Calculated properties

r2SCAN meta-GGA predicts that the (110) face of SnMgP2 [I-42d] has a γ_surf of 0.8 J m⁻².